{"compound": "Sr4N4ClF", "space_group": "C2", "method": "r²SCAN", "volume [Å^3/atom]": 18.9}
{"compound": "tetragonal intermetallic Ti4TaCo3", "space_group": "P4/mmm", "system": "-0.8% uniaxial strain along [110]", "method": "EAM (force field)", "remark": "without LO-TO splitting", "highest Γ-point phonon frequency [1/cm]": 265}
{"compound": "orthorhombic intermetallic Gd3Mg2Au3In", "space_group": "Amm2", "method": "r²SCAN", "net spin moment [Bohr magnetons per atom]": 0.00}
{"compound": "La2ZrRh4Ge3", "space_group": "P-4m2", "method": "r²SCAN", "volume-specific absorption cross-section σ_abs/V of a small sphere in H₂O (400–700 nm) [μm²/μm³]": 13, "volume-specific absorption cross-section σ_abs/V of a small sphere in H₂O (700–1350 nm) [μm²/μm³]": 6.4}
{"compound": "WVS3Se", "space_group": "P3m1", "method": "r2SCAN+D3(BJ)", "volume [Å^3/atom]": 18.3}
{"compound": "V4WMo3", "space_group": "Pmmm", "method": "r²SCAN", "bare Drude plasma energy [eV]": 7.47, "minimum principal-axis bare plasma energy ħω_p,min [eV]": 7.05, "energy of the lowest plasmon mode [eV]": 11.38, "plasmonic figure of merit −ε′/ε″ at 633 nm": 0.02, "fraction of incident sunlight absorbed by an opaque specimen [%]": 33, "luminous transmittance of a 10 nm thick film [%]": 15}
{"compound": "rhombohedral calcium zirconium oxide (CaZrO3)", "space_group": "R3c", "method": "r²SCAN", "incompressibility [GPa]": 156, "experiment": "CaZrO3 (GdFeO3-type perovskite, Pnma): bulk modulus = 154 GPa (isothermal, from high-pressure compression)"}
{"compound": "antiperovskite Ca3BiN", "space_group": "Pm-3m", "method": "r2SCAN with spin–orbit coupling", "remark": "The undoped crystal's own electrons and holes change the coefficient by 10 μV/K or more up to 10¹⁸ per cm³ at 600 K and up to 10¹⁹ at 900 K, and the second set's often at heavier doping and lower temperature too. Those values hang on the gap, and on giving electrons and holes the same relaxation time. r2SCAN usually makes a gap too narrow. HSE06 gives these bands a gap of 0.63 eV", "thermopower S (undoped, T = 300 K) [μV/K]": 210, "thermopower S (undoped, T = 600 K) [μV/K]": 109, "thermopower S (undoped, T = 900 K) [μV/K]": 67}
{"compound": "monoclinic tantalum vanadium carbide (TaV5C3)", "space_group": "C2/m", "method": "r²SCAN", "net spin moment [Bohr magnetons per atom]": 0.00}
{"compound": "rhombohedral magnesium palladium indium antimonide (Mg2Pd4InSb)", "space_group": "R-3m", "method": "r²SCAN", "palladium 4d occupation number per atom": 9.5, "normalized first moment of the occupied Pd 4d projected density of states about E_F [eV]": -3.34, "indium 5s occupation number per atom": 1.2, "normalized first moment of the occupied In 5s projected density of states about E_F [eV]": -6.56, "indium 5p occupation number per atom": 2.6, "normalized first moment of the occupied In 5p projected density of states about E_F [eV]": -3.37}
{"compound": "orthorhombic intermetallic MgAgGa6", "space_group": "Cmmm", "method": "r²SCAN", "D(E_F) [per eV per atom]": 0.35}
{"compound": "SrCr(PO4)2", "space_group": "C2/m", "method": "r2SCAN+U", "b-axis hole effective mass [mₑ]": 2.6, "hole effective mass m_h* normal to the (001) plane [mₑ]": 3.8, "effective mass of holes in the a direction [mₑ]": 13}
{"compound": "ullmannite-type BiIrSe", "method": "HSE", "theoretical lowest direct bandgap [eV]": 1.62}
{"compound": "Nb4C2BiS", "space_group": "P-6m2", "method": "r²SCAN", "Nb 4d partial density of states at the Fermi level per eV per Nb atom": 0.81, "C 2p partial density of states at the Fermi level per eV per C atom": 0.076, "Bi 6s partial density of states at the Fermi level per eV per Bi atom": 0.032, "Bi 6p partial density of states at the Fermi level per eV per Bi atom": 0.41, "S 3p partial density of states at the Fermi level per eV per S atom": 0.094}
{"compound": "tetragonal intermetallic Ti2NbRh3", "space_group": "P4/mmm", "method": "HSEsol", "volume [Å^3/atom]": 14.5}
{"compound": "Fe3Rh/a-ZrO2 stack", "method": "r²SCAN", "remark": "a learned potential made the glass", "work function Φ of the detached electrode [eV]": 4.226, "unrelaxed work of adhesion [J m⁻²]": 2.098}
{"compound": "monoclinic K4(O2)3", "space_group": "Cc", "method": "r²SCAN", "D(E_F) [per eV per atom]": 0.43}
{"compound": "monoclinic intermetallic LaMg3Sn2", "space_group": "C2/m", "method": "r²SCAN", "Mg–Sn nearest-neighbor distance [angstrom]": 2.82, "La–Sn nearest-neighbor distance [angstrom]": 3.33}
{"compound": "Ca2Au2Ga", "space_group": "C2/m", "method": "r²SCAN", "Ca 3d partial density of states at the Fermi level per eV per Ca atom": 0.50, "Au 5d partial density of states at the Fermi level per eV per Au atom": 0.082, "Ga 4s partial density of states at the Fermi level per eV per Ga atom": 0.042, "Ga 4p partial density of states at the Fermi level per eV per Ga atom": 0.95}
{"compound": "Ba3In2Ge2", "space_group": "Immm", "method": "r²SCAN", "remark": "metallic, and in good metals electrons carry most of the heat", "B/G": 1.61, "longitudinal acoustic velocity [km/s]": 3.41, "shear sound velocity [km/s]": 1.99, "average sound velocity [km/s]": 2.21, "Debye temp. [K]": 202, "minimum lattice contribution to the thermal conductivity [W m-1 K-1]": 0.39}
{"compound": "tetragonal europium palladium arsenide (EuPd2As2)", "space_group": "I4/mmm", "method": "r²SCAN", "electric field gradient V_zz at Eu [×10²¹ V/m²]": -2.25, "asymmetry parameter of the electric field gradient at Eu": 0.10, "abs(C_Q) for Eu [MHz]": 49.0, "highest NQR transition frequency for Eu [MHz]": 14.7, "electric field gradient V_zz at As [×10²¹ V/m²]": 14.0, "asymmetry parameter of the electric field gradient at As": 0.00}
{"compound": "FrClF3", "space_group": "I4/mmm", "method": "r²SCAN", "conduction-band effective mass [mₑ]": 4.20}
{"compound": "rhombohedral intermetallic In6Ga7", "space_group": "R-3m", "method": "r²SCAN", "maximum ρλ over the transport axes [×10⁻¹⁶ Ω m²]": 9.43}
{"compound": "Th2NiC2", "space_group": "I4/mmm", "method": "r2SCAN+rVV10", "incompressibility [GPa]": 140}